compound & symmetry & system & method & remark & result \\
\hline
beta-gallium sesquioxide & - & H$_\text{i}$ & DFT-HSE06 & - & net spin magnetic moment m$_s$ at defect charge +1 0 μB \\
wurtzite GaN & P63mc & Li on Ga's site next to interstitial Be & DFT-HSE06 & Li_Ga–Be_i(0) can rearrange into a lower defect; Li_Ga–Be_i(0) is lower with its parts further apart; Li_Ga–Be_i can rearrange into a lower defect & net spin magnetic moment m$_s$ at defect charge 0 0 μB \\
rutile tin(IV) oxide & P4$_2$/mnm & Al$_\text{Sn}$-Zn$_\text{Sn}$ pair & DFT-HSE06 & - & net spin magnetic moment m$_s$ at defect charge -2 1 μB; net spin magnetic moment m$_s$ at defect charge -3 0 μB \\
bixbyite In2O3 & Ia-3 & Mg on In's site next to Zn on In's site & DFT-HSE06 & - & net spin magnetic moment m$_s$ at defect charge 0 0 μB; net spin magnetic moment m$_s$ at defect charge -2 0 μB \\
Cu2O & Pn-3m & Zn on Cu's site & DFT-HSE06 & - & net spin magnetic moment m$_s$ at defect charge +1 0 μB; net spin magnetic moment m$_s$ at defect charge 0 1 μB; net spin magnetic moment m$_s$ at defect charge -1 0 μB \\
InGaZnO4 & P2/m & vacancy of Zn next to a vacancy of Zn, an ordered alloy & DFT-HSE06 & v_Zn–v_Zn(-4) may not be converged; v_Zn–v_Zn can rearrange into a lower defect & net spin magnetic moment m$_s$ at defect charge -4 0 μB \\
hafnium zirconate & Pc & N$_\text{O}$-V$_\text{O}$ pair, modeled as an ordered alloy & DFT-HSE06 & a level of N_O–v_O may be missing & net spin magnetic moment m$_s$ at defect charge +3 0 μB; net spin magnetic moment m$_s$ at defect charge +1 0 μB; net spin magnetic moment m$_s$ at defect charge 0 1 μB; net spin magnetic moment m$_s$ at defect charge -1 0 μB; net spin magnetic moment m$_s$ at defect charge -2 1 μB; net spin magnetic moment m$_s$ at defect charge -3 0 μB \\
2H-aluminium nitride & - & Fe$_\text{Al}$ & DFT-HSE06 & - & net spin magnetic moment m$_s$ at defect charge +1 4 μB; net spin magnetic moment m$_s$ at defect charge 0 5 μB; net spin magnetic moment m$_s$ at defect charge -1 4 μB \\
monoclinic hafnium(IV) oxide & P2$_1$/c & C$_\text{O}$-F$_\text{i}$ pair & DFT-HSE06 & C_O–F_i(+1) can rearrange into a lower defect; C_O–F_i can rearrange into a lower defect & net spin magnetic moment m$_s$ at defect charge +1 2 μB \\
cubic scandium sesquioxide & - & N$_\text{O}$-Zr$_\text{Sc}$ pair & DFT-HSE06 & - & net spin magnetic moment m$_s$ at defect charge +3 1 μB; net spin magnetic moment m$_s$ at defect charge +2 0 μB; net spin magnetic moment m$_s$ at defect charge +1 1 μB; net spin magnetic moment m$_s$ at defect charge 0 0 μB; net spin magnetic moment m$_s$ at defect charge -2 0 μB \\
alpha-aluminum(III) oxide & R$\bar{3}$c & C$_\text{Al}$-Si$_\text{Al}$ pair & DFT-HSE06 & - & net spin magnetic moment m$_s$ at defect charge +3 1 μB; net spin magnetic moment m$_s$ at defect charge +2 0 μB; net spin magnetic moment m$_s$ at defect charge +1 1 μB; net spin magnetic moment m$_s$ at defect charge 0 0 μB; net spin magnetic moment m$_s$ at defect charge -1 1 μB \\